DFT results

With TM, we obtain for Ag2Zn2F7 [C2/m] (remark: doubtful: the average over energy may be far from the value at the Fermi level itself, and can even change the other way) a density of states within about 0.4 eV of the Fermi level of 0.381 states/eV per atom.
Calculations on neutral interstitial niobium (Nb_i) in InNb4SiC2 [P-6m2, no. 187] (32-atom cell) with r2SCAN yield a density of states within about 0.4 eV of the Fermi level of 0.401 states/eV per atom.
Calculations on a neutral vacant ruthenium site (VRu) (next to 4 Nb and 8 Ru) in CoRu5NbTa [P4/mmm, no. 123] (32-atom cell) with LDA yield a density of states within about 0.4 eV of the Fermi level of 1.123 states/eV per atom.
Calculations on WPo3Se8 [R-3m] with LDA (remark: doubtful: the average over energy may be far from the value at the Fermi level itself, and can even change the other way) yield a density of states within about 0.4 eV of the Fermi level of 0.363 states/eV per atom.